First-principles data

When Ir in contact with BeTe (110) is calculated with r²SCAN with HSE06 band edges (remark: this method failed a lab check: a barrier's change between two contacts on one III–V crystal; this method failed a lab check: a barrier's change between two nitrides or other such compounds on Si or Ge), the electron barrier is 1.44 eV and the hole barrier is 0.97 eV.

When the N 1s core level of In3AlN4 (Cm) (reference: TiN, in space group 225) is calculated with r2SCAN meta-GGA, the binding energy from the valence band top is 395.24 eV, the binding energy shift is -1.93 eV, the initial state part of the shift is -2.40 eV and the screening part of the shift is 0.47 eV.

When UCeK₂O₆ (Fm3̄m) is calculated with HSE06 hybrid DFT, the calculated band gap is 3.81 eV.

When SrMgSbF (P4/nmm) (at 600 K) is calculated with r2SCAN meta-GGA, the median free path (heat carriers) is 7.7 nm, the median speed (heat carriers) is 2.1 km/s and the median lifetime (heat carriers) is 3.4 ps.

We ran r²SCAN+rVV10 on GaInAg₂Te₂Se₂ (C2) (at 300 K) and found that its lattice thermal conductivity (a) is 0.64 W/(m K), its lattice thermal conductivity (b) is 0.48 W/(m K) and its lattice thermal conductivity (c) is 0.59 W/(m K).

When rock-salt potassium bromide (Fm3̄m) (-1.5% uniaxial strain along [111]) is calculated with GGA-PBEsol, the lattice constant a is 6.547 Å, the density is 2.817 g/cm³, the mean distance to the nearest neighbour is 3.274 Å, the shortest distance from Br to its first shell of neighbours is 3.274 Å, the longest distance from Br to its first shell of neighbours is 3.274 Å and the mean transverse strain is 0.540 %. Measurements on unstrained KBr (rock salt, Fm-3m) find a = 6.59 Å (single crystal, X-ray diffraction). Measurements on unstrained KBr (rocksalt, Fm-3m) find a density of 2.75 g/cm³.

When Ba₃P₁₄ (P2₁/c) (at 600 K) is calculated with r2SCAN meta-GGA, the median free path (heat carriers) is 7.2 nm, the median speed (heat carriers) is 1.7 km/s and the median lifetime (heat carriers) is 4.2 ps.

When yttrium palladium borocarbide (I4/mmm) is calculated with r2SCAN meta-GGA, the reflectance (450 nm) is 37 %, the reflectance (550 nm) is 36 %, the reflectance (633 nm) is 39 % and the reflectance (650 nm) is 40 %.

When AgOsCl6 (P42/m) is calculated with r²SCAN shifted to the HSE06 gap, the refractive index at 589 nm (across c) is 3.49 and the refractive index at 589 nm (along c) is 2.44.

We ran r2SCAN meta-GGA on BeLa₃SbS₇ (P6₃) (at 300 K) and found that its median free path (heat carriers) is 28 nm, its median speed (heat carriers) is 2.1 km/s and its median lifetime (heat carriers) is 11 ps.

We ran r²SCAN+U on KLaFeAmO6 (F-43m) and found that its energy above hull is 127 meV/atom, its density is 7.04 g/cm³ and its formation energy with spin-orbit coupling is -2.615 eV/atom.

We ran r²SCAN+rVV10 on C14H21BrO3 (P21) and found that its energy above hull is 213 meV/atom, its cohesive energy is 4.46 eV/atom and its density is 1.72 g/cm³.

When holmium hydride oxide (F4̄3m) is calculated with r2SCAN meta-GGA, the electrons per atom (filled shells, Ho 5d) is 1.4, the band centre from the valence band top (filled shells, Ho 5d) is -2.58 eV, the electrons per atom (filled shells, O 2p) is 4.9, the band centre from the valence band top (filled shells, O 2p) is -2.34 eV, the electrons per atom (filled shells, H 1s) is 1.2 and the band centre from the valence band top (filled shells, H 1s) is -1.85 eV.

When In₂Mg₃Se₆ (R3) (at 600 K) is calculated with r²SCAN+rVV10, the frequency below which heat is carried (50%) is 28 cm-1 and the frequency below which heat is carried (90%) is 75 cm-1.

We ran r2SCAN meta-GGA on Hf₂ON₂ (P1) and found that its electron effective mass is 0.71 electron masses.

We ran r2SCAN meta-GGA on a self-localized hole in LiSeF₅ (Cc) and found that its trapping energy is 1.55 eV, its level above valence band is 3.64 eV and its distortion energy is 2.09 eV.

When Nb₂RbPS₁₀ (Pc) is calculated with r2SCAN meta-GGA, the field gradient Vzz (Rb) is 3.16 ×10²¹ V/m², the field gradient's asymmetry (Rb) is 0.64, the quadrupole coupling size (Rb) is 10.2 MHz, the highest NQR line (Rb) is 5.45 MHz, the field gradient Vzz (P) is -2.74 ×10²¹ V/m² and the field gradient's asymmetry (P) is 0.81.

We ran r²SCAN+U on Pu₃BaCs₂O₁₂ (P1̄) and found that its quadrupole coupling size (Ba) is 53.3 MHz and its highest NQR line (Ba) is 28.4 MHz.

We ran r²SCAN+rVV10 on Sn₂ZrSe₄ (Pbam) and found that its vibrational free energy (50 K) is 21 meV/atom, its vibrational free energy (100 K) is 14 meV/atom, its vibrational free energy (200 K) is -14 meV/atom, its vibrational free energy (298 K) is -53 meV/atom, its vibrational free energy (600 K) is -217 meV/atom and its vibrational free energy (1000 K) is -495 meV/atom.

When non-crystalline La₀.₉Ba₀.₀₅Hf₀.₀₅O₁.₅ is calculated with r²SCAN with HSE06's shift (remark: a learned potential made the glass), the calculated Tauc gap is 4.833 eV and the refractive index at 633 nm is 2.048.

When CrV₂Ge (P4₂/mmc) is calculated with r2SCAN meta-GGA, the shear modulus is 110 GPa, the Young's modulus is 268 GPa, the Poisson ratio is 0.22, the density is 7.26 g/cm³, the hydrostatic bulk modulus is 158 GPa and the universal anisotropy index is 0.12.

When CuPt₃Ca₂ (P6₃/mmc) is calculated with r2SCAN meta-GGA, the states at the Fermi level is 0.44 per eV per atom.

We ran r²SCAN+rVV10 on C₅H₁₀Cl₃MoO₂ (P1̄) and found that its electron density of states mass is 9.0 m_e, its effective density of conduction states at 300 K is 6.8e+20 per cm³, its distance to the next conduction band of its spin is 0.00 eV, its distance to the conduction bottom of the other spin is 0.19 eV, its hole mass is 15 m_e and its hole density of states mass is 9.5 m_e.

When Ga₆PtCa₂ (P3̄m1) is calculated with r2SCAN meta-GGA, the elastic constant (C11) is 109 GPa, the elastic constant (C12) is 50.8 GPa, the elastic constant (C13) is 60.0 GPa, the elastic constant (C33) is 121 GPa, the elastic constant (C44) is 30.3 GPa and the elastic constant (C14) is -2.4 GPa.

We ran r2SCAN meta-GGA on NbScMg₂O₆ (R3) (at 300 K) and found that its frequency below which heat is carried (50%) is 83 cm-1 and its frequency below which heat is carried (90%) is 196 cm-1.

When electrons in Sn(SCN)F (Pnma) is calculated with HSE06 + SOC, the Seebeck coefficient at 900 K (doping 1e+18 per cm³) is -728 μV/K, the Seebeck coefficient at 900 K (doping 1e+19 per cm³) is -529 μV/K, the Seebeck coefficient at 900 K (doping 1e+20 per cm³) is -331 μV/K and the Seebeck coefficient at 900 K (doping 1e+21 per cm³) is -138 μV/K.

When HfSc₄N₄ (I4/m) is calculated with r2SCAN meta-GGA, the reflectance (450 nm) is 21 %, the reflectance (550 nm) is 31 %, the reflectance (633 nm) is 48 % and the reflectance (650 nm) is 50 %.

We ran PBEsol+DMFT on Al₅Cr₂V₂ (Immm) and found that its largest lasting moment of a d shell in the paramagnet is 1.162 μB, its largest instantaneous moment of a d shell is 2.334 μB and its mass enhancement of the quasiparticles is 1.916.

We ran r2SCAN meta-GGA on GaCoMnCr (F4̄3m) and found that its absorption of a small sphere in water (400 to 700 nm) is 9.7 μm²/μm³ and its absorption of a small sphere in water (700 to 1350 nm) is 4.8 μm²/μm³.

When MgZr2Au6 (C2/m) is calculated with r2SCAN meta-GGA, the states at the Fermi level is 0.38 per eV per atom.

When YRhIrIn (F-43m) is calculated with r2SCAN meta-GGA, the states at the Fermi level per eV per atom of its element (Y 4d) is 0.14, the states at the Fermi level per eV per atom of its element (Rh 4d) is 0.39, the states at the Fermi level per eV per atom of its element (Ir 5d) is 0.17, the states at the Fermi level per eV per atom of its element (In 5s) is 0.009 and the states at the Fermi level per eV per atom of its element (In 5p) is 0.16.

When GaScSr₂Te₅ (Cmc2₁) is calculated with r²SCAN+rVV10 shifted to the HSE06 gap, the calculated onset above band gap is 0.04 eV, the onset of direct absorption at 10 per μm is 2.53 eV, the direct absorption at 589 nm is 6.9 per μm and the efficiency of an ideal solar cell 0.5 μm thick by direct absorption is 30.6 %.